Simulation summary

CuSnSbSe3 (P21/m) | DFT-PBEsol | conventional cell volume: 285.6 Å³ | number of formula units Z: 2
InAg3Sb2 (Cmcm) | DFT-PBEsol | conventional cell volume (24 atoms): 544.6 Å³
ordered Ge0.625Si0.375 (P3m1) | DFT-r2SCAN | conventional cell volume: 346.8 Å³ | number of atoms in the cell: 16
TiTa3N2 (P3m1) | PET-OMat-S (machine-learned potential) | conventional cell volume: 79.36 Å³ | number of atoms in the cell: 6
AgUF6 (P42/mcm) | r2SCAN+rVV10 | conventional cell volume (Z = 2): 247.7 Å³
Bi3Sn5 (R3m) | DFT-PBEsol | conventional cell volume (hexagonal axes, 24 atoms): 710.2 Å³ | volume per atom: 29.59 Å³
lanthanum mononitride (P63/mmc) | DFT-HSE06 | conventional cell volume (4 atoms): 85.19 Å³ | volume per atom: 21.30 Å³
chalcopyrite copper gallium selenide (I-42d) | DFT-PBEsol | conventional cell volume: 344.4 Å³ | number of formula units Z: 4 | volume per atom: 21.53 Å³
CaF2 (Fm-3m) | DFT-PBE | conventional cell volume (Z = 4): 167.4 Å³ | volume per atom: 13.95 Å³
corundum-type indium sesquioxide (R-3c) | PET-MAD-S 1.6 (machine-learned potential) | conventional cell volume (hexagonal axes, Z = 6): 382.1 Å³
B1 scandium monoarsenide | PET-OMat-S (machine-learned potential) | conventional cell volume: 165.6 Å³ | number of atoms in the cell: 8 | volume per atom: 20.70 Å³
MnBa3O4 (Pmn21) | r2SCAN+rVV10 | conventional cell volume: 337.4 Å³ | number of formula units Z: 2
Ir2RuVO8 (Immm) | PET-OMat-S (machine-learned potential) | conventional cell volume (Z = 2): 258.6 Å³
Li5Hg2As3Se12 (I-4) | DFT-r2SCAN | conventional cell volume (44 atoms): 1111 Å³ | volume per atom: 25.26 Å³
B2 ZnAu | PBE+D4 | conventional cell volume (2 atoms): 31.08 Å³ | volume per atom: 15.54 Å³
Hg2NaAlAs2 (Ibam) | DFT-PBE | conventional cell volume (Z = 4): 614.2 Å³